r2SCAN run on InPt₅Te (P4/mmm) finished: colour CIELAB (L*) = 85, colour CIELAB (a*) = -2, colour CIELAB (b*) = 8, colour CIELAB (C*) = 8
PBEsol run on Co5Ge3 (Cmmm), -1.2% biaxial strain in the (010) plane finished: longest distance from Co to its first shell of neighbours = 2.749 Å, strain normal to the (010) plane = 1.168 %
r2SCAN run on InZn₂Au₄ (Cmcm) finished: volume = 17.8 Å³ per atom
r2SCAN run on AlV2O4 (Fd-3m), (211) surface finished: surface energy = 1.93 J/m²
r2SCAN+rVV10 run on Bi₃SnPt (C2/m) finished: plasma frequency = 3.48 eV, rms Fermi velocity = 6.86 ×10⁵ m/s, resistivity times mean free path = 29.6 ×10⁻¹⁶ Ω m², lowest plasma frequency = 3.20 eV, highest plasma frequency = 3.82 eV, resistivity times mean free path along best axis = 25.0 ×10⁻¹⁶ Ω m²
r2SCAN+rVV10 run on InBi₃Ag₃Se₈ (R3̄m) finished: electrons per atom (filled shells, Ag 4d) = 9.8, band centre from the Fermi level (filled shells, Ag 4d) = -3.73 eV, electrons per atom (filled shells, Bi 6s) = 1.9, band centre from the Fermi level (filled shells, Bi 6s) = -10.53 eV, electrons per atom (filled shells, Bi 6p) = 2.3, electrons per atom (filled shells, In 5s) = 1.0
r2SCAN run on Hf3ZnO (Cmcm) finished: absorption of a small sphere in water (400 to 700 nm) = 16 μm²/μm³, absorption of a small sphere in water (700 to 1350 nm) = 6.5 μm²/μm³
r2SCAN run on LaPt2Ga2 (I4/mmm) finished: volume = 19.6 Å³ per atom
r2SCAN + SOC run on TlBa2PaO6 (C2/m) finished: valence spin splitting = 0.00 meV, valence spin splitting coefficient α = 0.00 eV Å, conduction spin splitting = 0.00 meV, conduction spin splitting coefficient α = 0.00 eV Å
r2SCAN+rVV10 run on Pnma YF₃ (010) on top of I4/mmm Ba₂SnO₄ (001) finished: work of separation = 0.362 J/m², shortest distance across = 2.79 Å, interface dipole = 0.106 eV
r2SCAN run on Hf₂YN₃ (Immm) finished: shear modulus = 168 GPa, Young's modulus = 410 GPa, Poisson ratio = 0.22, density = 10.9 g/cm³, hydrostatic bulk modulus = 241 GPa, universal anisotropy index = 0.12
r2SCAN+rVV10 shifted to the HSE06 gap run on PdCs₂I₂Cl₂ (Cmmm) finished: theoretical onset above band gap = 0.83 eV, onset of direct absorption at 10 per μm = 3.10 eV, direct absorption at 589 nm = 0.00 per μm, efficiency of an ideal solar cell 0.5 μm thick by direct absorption = 4.4 %
mBEEF run on Al₄In₂P₃As₃ (P3m1) finished: volume = 23.4 Å³ per atom
r2SCAN+rVV10 run on HgRb₄As₂ (R3̄m) finished: mean electron mass = 0.28 electron masses
r2SCAN+rVV10 run on C12H24CdN10O10 (P-1) finished: mean Bader charge (Cd) = 1.44 e, mean Bader charge (C) = 0.91 e, mean Bader charge (O) = -1.25 e, mean Bader charge (N) = -0.84 e, mean Bader charge (H) = 0.36 e
r2SCAN+U run on SrNiTeO6 (P312) finished: bulk modulus = 112 GPa